Calculated properties

AuCa2P2 (space group C2/m)
functional: r²SCAN
remark: metallic, and in good metals electrons carry most of the heat
K/μ: 2.31
vl: 4.53 km/s
transverse sound velocity: 2.37 km/s
vm: 2.66 km/s
Debye temperature (ΘD): 283 K
minimum phonon thermal conductivity: 0.66 W m-1 K-1

Cu3ScY2 (space group P4/mmm)
functional: r²SCAN
imaginary part of the dielectric constant due to interband transitions at 0.5 eV: 62
imaginary part of the dielectric constant due to interband transitions at 0.75 eV: 54
imaginary part of the dielectric constant due to interband transitions at 1 eV: 27
imaginary part of the dielectric constant due to interband transitions at 1.25 eV: 12
imaginary part of the dielectric constant due to interband transitions at 1.5 eV: 7.2
imaginary part of the dielectric constant due to interband transitions at 2 eV: 6.3

olivine-type ZnTm2S4(001) slab, terminated by Zn over a half layer of S, S and 4 Tm
functional: r²SCAN
remark: 4f levels left out
E − E_VBM of occupied surface states: 0.19 eV
direction-averaged surface stress (tensile positive): -0.2 N/m

Ir5CrMg2B2(110) slab (space group P4/mbm), terminated by a half layer of Cr over MgIr2
functional: r²SCAN
direction-averaged surface stress (tensile positive): 2.7 N/m

Sn2Co2Ca(100) slab (space group I4/mmm), 8.3 Å film
functional: MS1
calculated band gap Eg: 0.00 eV

Ni2BaSbAs (space group P4/nmm)
functional: r²SCAN
5p-projected electron count per Ba site in the occupied bands: 6.0
normalized first moment of the occupied Ba 5p projected density of states about EF: -13.13 eV
3d-projected electron count per Ni site in the occupied bands: 8.9
normalized first moment of the occupied Ni 3d projected density of states about EF: -1.69 eV
5s-projected electron count per Sb site in the occupied bands: 1.7
normalized first moment of the occupied Sb 5s projected density of states about EF: -9.63 eV

BSeCl (space group P6_3mc), temperature: 300, grain: 20
functional: r2SCAN+rVV10
κL along the highest-κ direction at 300 K (r2SCAN, BTE): 26.00 W m-1 K-1
r2SCAN-BTE orientationally averaged lattice thermal conductivity at 300 K in the isotopically pure limit: 19.31 W m-1 K-1
four-phonon contribution to the total scattering rate of heat-carrying phonons at 300 K (BTE, r2SCAN): 7.1 %
thermal-conductivity-weighted median phonon mean free path at 300 K from r2SCAN BTE calculations: 39.6 nm
phononic thermal conductivity κph parallel to the crystallographic a axis at 300 K from the BTE at the r2SCAN level: 26.00 W m-1 K-1
κL along b at 300 K (r2SCAN, phonon BTE): 26.00 W m-1 K-1

Sn2MnTeO8 (space group Cmmm)
functional: r2SCAN+U
remark: metallic, and in good metals electrons carry most of the heat
K/μ: 2.14
vl: 6.89 km/s
transverse sound velocity: 3.70 km/s
vm: 4.13 km/s
Debye temperature (ΘD): 538 K
minimum phonon thermal conductivity: 1.5 W m-1 K-1

CFN (space group Imm2), at 1 GPa
functional: SevenNet-0+D3(BJ) (machine-learned potential)
volume per atom: 14.1 A^3/atom

Sn3ZnMg3 (space group Cmmm)
functional: r²SCAN
imaginary part of the dielectric constant due to interband transitions at 0.5 eV: 127
imaginary part of the dielectric constant due to interband transitions at 0.75 eV: 43
imaginary part of the dielectric constant due to interband transitions at 1 eV: 41
imaginary part of the dielectric constant due to interband transitions at 1.25 eV: 31
imaginary part of the dielectric constant due to interband transitions at 1.5 eV: 20
imaginary part of the dielectric constant due to interband transitions at 2 eV: 11

Sr3GeO5 (space group P4/ncc)
functional: HSE06
calculated minimum direct band gap: 4.63 eV
calculated electronic band gap Eg with SOC included: 4.63 eV

CsCN (caesium cyanide) (space group R3m)
functional: r²SCAN
formation energy from the elements: -0.44 eV/atom
measured: CsCN (Pm-3m): formation enthalpy = -27 kcal/mol (298 K)

PdO2 (palladium(IV) oxide) (space group R-3m), at 300 K
functional: r2SCAN+rVV10
median velocity of phonons carrying heat along the best-conducting direction: 4.1 km/s
median phonon scattering time for heat-carrying modes in the direction of best heat conduction: 33 ps

ZnHgTe2(100) slab (space group Pmn2_1), 4.4 Å film
functional: HISS+SOC
calculated band gap Eg: 2.60 eV

IrY5Se4 (space group I4/mmm)
functional: r²SCAN
average QTAIM atomic volume of Y: 15.9 Å3
average QTAIM atomic volume of Ir: 34.7 Å3
average QTAIM atomic volume of Se: 31.6 Å3

In4P3As (space group P-4m2), Va(In)⁰ (next to 4 P), 32-atom cell, from the pure elements
functional: PBEsol
remark: doubtful
defect formation energy: 4.09 eV

NaCe2TaO6 (space group P21/c)
functional: HSE06
calculated band gap Eg: 3.53 eV

Mg2PdAu2 (space group C2/m)
functional: r²SCAN
avg. Bader charge (Mg): 1.61 e
avg. Bader charge (Pd): -0.91 e
avg. Bader charge (Au): -1.15 e

Ho2Ni3Si5 (space group Ibam), (010) surface, no spin
functional: r²SCAN
workfunction: 4.35 eV

Sc2Ba3Te2O12(001) slab (space group P-4m2)
functional: r²SCAN
surface formation energy: 1.11 J/m²

RbCeAuTe3 (space group Cmcm)
functional: r2SCAN+rVV10
avg. Bader charge (Rb): 0.79 e
avg. Bader charge (Ce): 1.68 e
avg. Bader charge (Au): -0.40 e
avg. Bader charge (Te): -0.69 e

Mn3Si2Te6 (manganese silicon telluride) (space group P-31c), Va(Mn)⁰ (site 2 of 2), 44-atom cell, from the pure elements
functional: r²SCAN
remark: not the ground state
defect formation energy: 1.60 eV

HfS2 (hafnium(IV) sulfide) (space group P6_3/mmc)
functional: r2SCAN+rVV10
electric field gradient Vzz at Hf: -1.22 ×10²¹ V/m²
asymmetry parameter of the electric field gradient at Hf: 0.00
Hf quadrupolar coupling constant CQ (absolute value): 99.5 MHz
position of the highest-frequency peak in the hafnium NQR spectrum: 21.3 MHz
electric field gradient Vzz at S: -0.39 ×10²¹ V/m²
asymmetry parameter of the electric field gradient at S: 0.00

CoLaH6 (space group R-3m)
functional: r²SCAN
convex hull distance ΔE_hull: 0.0 meV atom⁻¹
energy of cohesion: 3.30 eV/atom
ρ_calc: 5.02 g/cm^3